Computed values

With HSE06+D3, we obtain for trigonal Cs2Pt (P-3m1, trigonal) a net magnetic moment of 0.00 μB/atom.

Calculations on orthorhombic BaTe2O6 (Cmcm, orthorhombic) with r²SCAN+rVV10 yield a net magnetic moment of 0.00 μB/atom.

With r²SCAN, we obtain for γ′-Ni3Ga a net magnetic moment of 0.24 μB/atom. In the lab, Ni3Ga (Pm-3m) shows a saturation moment per atom of 0.029 μB (doped with 0.1 at.% Fe; printed per Fe atom, magnetization).

With r²SCAN, we obtain for hexagonal Sc6IrSn2 (P-62m, hexagonal) a net magnetic moment of 0.26 μB/atom.

Calculations on triclinic Nb3O5F4 (P1, triclinic) with r²SCAN+rVV10 (remark: the magnetic order is undecided) yield a net magnetic moment of 0.02 μB/atom.

Calculations on hexagonal Ga(CO3)F (P6_3/m, hexagonal) with r²SCAN+rVV10 yield a net magnetic moment of 0.00 μB/atom.

Calculations on monoclinic CuAuCdO (Pc, monoclinic) with r²SCAN yield a net magnetic moment of 0.00 μB/atom.

Calculations on tetragonal Fe2CoPd3(110) surface (P4/mmm, tetragonal) (d_slab = 5.6 Å) with vdW-DF-C09 yield a net magnetic moment of 1.55 μB/atom.

With r²SCAN, we obtain for trigonal Ti2NbH7 (P-3m1, trigonal) a net magnetic moment of 0.00 μB/atom.

With r²SCAN, we obtain for tetragonal Ti4Fe4Si7 (I4/mmm, tetragonal) a net magnetic moment of 0.00 μB/atom.

With GGA-PBEsol, we obtain for tetragonal ZrFe4Si2(100) surface (P4_2/mnm, tetragonal) (d_slab = 3.4 Å) a net magnetic moment of 0.86 μB/atom.

With r²SCAN+U+rVV10, we obtain for monoclinic RbMgNiCl6 (C2, monoclinic) a net magnetic moment of 0.00 μB/atom.

With r²SCAN+U, we obtain for monoclinic Bi3Fe2GaO9 (Cc, monoclinic) a net magnetic moment of 0.00 μB/atom.

Calculations on monoclinic Ti6TaSn3 (P2_1/m, monoclinic) with r²SCAN yield a net magnetic moment of 0.06 μB/atom.

With r²SCANh, we obtain for rhombohedral Be19B2C9 (R3m, rhombohedral) a net magnetic moment of 0.00 μB/atom.

Calculations on triclinic PdIn2GeS4 (P1, triclinic) with r²SCAN yield a net magnetic moment of 0.00 μB/atom.